Calculated properties

| formula | space group | functional | result |
|---|---|---|---|
| Ba2Au2Zn3 | C2/m | r2SCAN | average volume of barium atoms by Bader partitioning 28.9 Å3; average volume of gold atoms by Bader partitioning 28.1 Å3; average volume of zinc atoms by Bader partitioning 20.2 Å3 |
| Ni5PdSbTe2 | I4mm, #107 | r2SCAN | average volume of nickel atoms by Bader partitioning 11.8 Å3; average volume of palladium atoms by Bader partitioning 17.9 Å3; average volume of antimony atoms by Bader partitioning 16.9 Å3; average volume of tellurium atoms by Bader partitioning 25.9 Å3 |